Formula; Space group; Theory; Remark; Result
amorphous Ge26Te56Se18; -; r²SCAN+rVV10; a learned potential made the glass; "density 5.149 g/cm³; Young's modulus 19.055 GPa; mean coordination 2.577; mean bond length 2.611 Å; formation energy 0.001 eV/atom"
TiP3N6; C2/c; r²SCAN+rVV10; -; "density 3.57 g/cm³; energy above competing phases 91 meV/atom; cohesive energy 5.15 eV/atom"